First-principles data

Q: What does DFT (r2SCAN) give for La<sub>3</sub>MgC<sub>4</sub> (C2/m)?
A: The stiffness coefficient c<sub>11</sub> is 151 GPa, the stiffness coefficient c<sub>12</sub> is 38.7 GPa, the stiffness coefficient c<sub>13</sub> is 38.6 GPa, the stiffness coefficient c<sub>22</sub> is 148 GPa, the stiffness coefficient c<sub>23</sub> is 36.5 GPa and the stiffness coefficient c<sub>33</sub> is 184 GPa.

Task: estimate the DFT (r2SCAN) result for HfRh<sub>6</sub>Ga<sub>5</sub> (Cmmm).
Answer: stiffness coefficient c<sub>44</sub> 91.6 GPa, stiffness coefficient c<sub>55</sub> 86.5 GPa and stiffness coefficient c<sub>66</sub> 111 GPa

Q: What does DFT (r2SCAN) give for Rh<sub>7</sub>Zn<sub>5</sub>B<sub>3</sub> (Pmma)?
A: The stiffness coefficient c<sub>11</sub> is 317 GPa, the stiffness coefficient c<sub>12</sub> is 139 GPa, the stiffness coefficient c<sub>13</sub> is 161 GPa, the stiffness coefficient c<sub>22</sub> is 388 GPa, the stiffness coefficient c<sub>23</sub> is 133 GPa and the stiffness coefficient c<sub>33</sub> is 304 GPa.

Task: estimate the DFT (r2SCAN) result for ScTaNb<sub>4</sub> (P-1).
Answer: stiffness coefficient c<sub>45</sub> 2.3 GPa, stiffness coefficient c<sub>46</sub> -0.8 GPa and stiffness coefficient c<sub>56</sub> -9.6 GPa

Q: What does DFT (r2SCAN) give for KNaLiPS<sub>4</sub> (I-4)?
A: The stiffness coefficient c<sub>16</sub> is -1.8 GPa.

Q: What does DFT (r2SCAN) give for Sr<sub>5</sub>TaN<sub>4</sub>F<sub>2</sub> (Amm2)?
A: The stiffness coefficient c<sub>11</sub> is 117 GPa, the stiffness coefficient c<sub>12</sub> is 49.6 GPa, the stiffness coefficient c<sub>13</sub> is 36.4 GPa, the stiffness coefficient c<sub>22</sub> is 98.4 GPa, the stiffness coefficient c<sub>23</sub> is 38.5 GPa and the stiffness coefficient c<sub>33</sub> is 145 GPa.

Task: estimate the r2SCAN+rVV10 and r2SCAN result for Sr<sub>2</sub>ZnSbP (Cmc2<sub>1</sub>).
Answer: stiffness coefficient c<sub>44</sub> 25.4 GPa, stiffness coefficient c<sub>55</sub> 26.8 GPa and stiffness coefficient c<sub>66</sub> 31.5 GPa

Task: estimate the r2SCAN+U+rVV10 result for Tl<sub>2</sub>CoBr<sub>4</sub> (P2<sub>1</sub>/m).
Answer: stiffness coefficient c<sub>11</sub> 25.9 GPa, stiffness coefficient c<sub>12</sub> 8.8 GPa, stiffness coefficient c<sub>13</sub> 14.6 GPa, stiffness coefficient c<sub>22</sub> 30.3 GPa, stiffness coefficient c<sub>23</sub> 11.0 GPa and stiffness coefficient c<sub>33</sub> 35.9 GPa

Q: What does DFT (r2SCAN) give for PdBiAs2 (C2/m)?
A: The stiffness coefficient c<sub>11</sub> is 215 GPa, the stiffness coefficient c<sub>12</sub> is 36.6 GPa, the stiffness coefficient c<sub>13</sub> is 48.8 GPa, the stiffness coefficient c<sub>22</sub> is 126 GPa, the stiffness coefficient c<sub>23</sub> is 63.4 GPa and the stiffness coefficient c<sub>33</sub> is 89.5 GPa.

Q: What does DFT (r2SCAN) give for Sr<sub>12</sub>Zn<sub>6</sub>In (Im-3)?
A: The stiffness coefficient c<sub>11</sub> is 29.1 GPa, the stiffness coefficient c<sub>12</sub> is 13.7 GPa and the stiffness coefficient c<sub>44</sub> is 11.1 GPa.

Task: estimate the DFT (r2SCAN) result for AlTaO<sub>4</sub> (P2<sub>1</sub>/c).
Answer: stiffness coefficient c<sub>11</sub> 375 GPa, stiffness coefficient c<sub>12</sub> 175 GPa, stiffness coefficient c<sub>13</sub> 149 GPa, stiffness coefficient c<sub>22</sub> 325 GPa, stiffness coefficient c<sub>23</sub> 178 GPa and stiffness coefficient c<sub>33</sub> 438 GPa

Q: What does DFT (r2SCAN) give for La4IrSn8 (Pmm2)?
A: The stiffness coefficient c<sub>44</sub> is 30.2 GPa, the stiffness coefficient c<sub>55</sub> is 31.4 GPa and the stiffness coefficient c<sub>66</sub> is 45.1 GPa.

Task: estimate the DFT (r2SCAN) result for Zr<sub>2</sub>TiRh<sub>3</sub> (Immm).
Answer: stiffness coefficient c<sub>11</sub> 255 GPa, stiffness coefficient c<sub>12</sub> 151 GPa, stiffness coefficient c<sub>13</sub> 117 GPa, stiffness coefficient c<sub>22</sub> 271 GPa, stiffness coefficient c<sub>23</sub> 157 GPa and stiffness coefficient c<sub>33</sub> 266 GPa

Q: What does DFT (r2SCAN) give for BaSn(OH)<sub>6</sub> (P2<sub>1</sub>/c)?
A: The stiffness coefficient c<sub>11</sub> is 64.4 GPa, the stiffness coefficient c<sub>12</sub> is 29.1 GPa, the stiffness coefficient c<sub>13</sub> is 32.3 GPa, the stiffness coefficient c<sub>22</sub> is 74.4 GPa, the stiffness coefficient c<sub>23</sub> is 30.0 GPa and the stiffness coefficient c<sub>33</sub> is 76.2 GPa.

Task: estimate the DFT (r2SCAN) result for YSb3O9 (Cmcm).
Answer: stiffness coefficient c<sub>11</sub> 329 GPa, stiffness coefficient c<sub>12</sub> 58.3 GPa, stiffness coefficient c<sub>13</sub> 50.5 GPa, stiffness coefficient c<sub>22</sub> 283 GPa, stiffness coefficient c<sub>23</sub> 108 GPa and stiffness coefficient c<sub>33</sub> 325 GPa

Q: What does DFT (r2SCAN) give for ScAlSi<sub>2</sub> (I-4m2)?
A: The stiffness coefficient c<sub>11</sub> is 171 GPa, the stiffness coefficient c<sub>12</sub> is 104 GPa, the stiffness coefficient c<sub>13</sub> is 51.1 GPa, the stiffness coefficient c<sub>33</sub> is 163 GPa, the stiffness coefficient c<sub>44</sub> is 46.2 GPa and the stiffness coefficient c<sub>66</sub> is 111 GPa.

Task: estimate the DFT (r2SCAN) result for LaCe5N6 (C2/m).
Answer: stiffness coefficient c<sub>46</sub> 2.7 GPa

Task: estimate the DFT (r2SCAN) result for Ta<sub>4</sub>Fe<sub>5</sub>Zn (P4/mmm).
Answer: stiffness coefficient c<sub>11</sub> 311 GPa, stiffness coefficient c<sub>12</sub> 132 GPa, stiffness coefficient c<sub>13</sub> 130 GPa, stiffness coefficient c<sub>33</sub> 313 GPa, stiffness coefficient c<sub>44</sub> 77.4 GPa and stiffness coefficient c<sub>66</sub> 92.4 GPa

Task: estimate the DFT (r2SCAN) result for AgCuCdSiSe<sub>4</sub> (I-4).
Answer: stiffness coefficient c<sub>16</sub> -0.7 GPa

Q: What does r2SCAN+rVV10 give for C15H9BrCl2O (P-1)?
A: The stiffness coefficient c<sub>24</sub> is 0.4 GPa, the stiffness coefficient c<sub>25</sub> is 0.2 GPa, the stiffness coefficient c<sub>26</sub> is 0.1 GPa, the stiffness coefficient c<sub>34</sub> is -8.9 GPa, the stiffness coefficient c<sub>35</sub> is -4.1 GPa and the stiffness coefficient c<sub>36</sub> is 4.2 GPa.

Task: estimate the r2SCAN+U result for Ni<sub>3</sub>Mo<sub>2</sub>O<sub>8</sub>(SeO<sub>3</sub>) (P-1).
Answer: stiffness coefficient c<sub>24</sub> 5.2 GPa, stiffness coefficient c<sub>25</sub> 3.7 GPa, stiffness coefficient c<sub>26</sub> 3.3 GPa, stiffness coefficient c<sub>34</sub> 14.3 GPa, stiffness coefficient c<sub>35</sub> 13.4 GPa and stiffness coefficient c<sub>36</sub> 0.4 GPa

Task: estimate the r2SCAN+rVV10 and r2SCAN result for Se3S2 (Cc).
Answer: stiffness coefficient c<sub>11</sub> 15.9 GPa, stiffness coefficient c<sub>12</sub> 6.1 GPa, stiffness coefficient c<sub>13</sub> 10.7 GPa, stiffness coefficient c<sub>22</sub> 7.2 GPa, stiffness coefficient c<sub>23</sub> 1.4 GPa and stiffness coefficient c<sub>33</sub> 22.1 GPa

Q: What does DFT (r2SCAN) give for Sc2Rh2Zn (C2/c)?
A: The stiffness coefficient c<sub>46</sub> is 15.1 GPa.

Task: estimate the r2SCAN+rVV10 result for Fe<sub>2</sub>TaS<sub>3</sub> (P2<sub>1</sub>/m).
Answer: stiffness coefficient c<sub>44</sub> 52.9 GPa, stiffness coefficient c<sub>55</sub> 30.0 GPa, stiffness coefficient c<sub>66</sub> 24.6 GPa, stiffness coefficient c<sub>15</sub> 13.2 GPa, stiffness coefficient c<sub>25</sub> 17.6 GPa and stiffness coefficient c<sub>35</sub> 37.4 GPa

Task: estimate the DFT (r2SCAN) result for YNiSi2 (R-3m).
Answer: stiffness coefficient c<sub>11</sub> 268 GPa, stiffness coefficient c<sub>12</sub> 100 GPa, stiffness coefficient c<sub>13</sub> 65.8 GPa, stiffness coefficient c<sub>33</sub> 179 GPa, stiffness coefficient c<sub>44</sub> 80.1 GPa and stiffness coefficient c<sub>14</sub> 39.2 GPa

Q: What does DFT (r2SCAN) give for SrCuScS<sub>3</sub> (P2<sub>1</sub>/m)?
A: The stiffness coefficient c<sub>46</sub> is 0.0 GPa.

Task: estimate the r2SCAN+U result for Fe2ZrF8 (C2/m).
Answer: stiffness coefficient c<sub>46</sub> 1.0 GPa

Task: estimate the DFT (r2SCAN) result for Sm2Mn3Cu9P7 (P-6).
Answer: stiffness coefficient c<sub>11</sub> 201 GPa, stiffness coefficient c<sub>12</sub> 76.2 GPa, stiffness coefficient c<sub>13</sub> 72.5 GPa, stiffness coefficient c<sub>33</sub> 213 GPa and stiffness coefficient c<sub>44</sub> 52.3 GPa

Task: estimate the DFT (r2SCAN) result for YGaO<sub>3</sub> (C2/c).
Answer: stiffness coefficient c<sub>11</sub> 199 GPa, stiffness coefficient c<sub>12</sub> 120 GPa, stiffness coefficient c<sub>13</sub> 117 GPa, stiffness coefficient c<sub>22</sub> 135 GPa, stiffness coefficient c<sub>23</sub> 66.6 GPa and stiffness coefficient c<sub>33</sub> 252 GPa

Task: estimate the r2SCAN+U result for BaWF7 (P21/c).
Answer: stiffness coefficient c<sub>46</sub> 0.5 GPa

Task: estimate the DFT (r2SCAN) result for Ca<sub>4</sub>MgSn<sub>3</sub> (I4/mcm).
Answer: stiffness coefficient c<sub>11</sub> 71.4 GPa, stiffness coefficient c<sub>12</sub> 33.4 GPa, stiffness coefficient c<sub>13</sub> 22.5 GPa, stiffness coefficient c<sub>33</sub> 59.8 GPa, stiffness coefficient c<sub>44</sub> 14.2 GPa and stiffness coefficient c<sub>66</sub> 31.8 GPa

Task: estimate the DFT (r2SCAN) result for Y<sub>3</sub>Ni<sub>4</sub>In<sub>2</sub> (C2/m).
Answer: stiffness coefficient c<sub>11</sub> 110 GPa, stiffness coefficient c<sub>12</sub> 74.2 GPa, stiffness coefficient c<sub>13</sub> 67.2 GPa, stiffness coefficient c<sub>22</sub> 147 GPa, stiffness coefficient c<sub>23</sub> 90.6 GPa and stiffness coefficient c<sub>33</sub> 132 GPa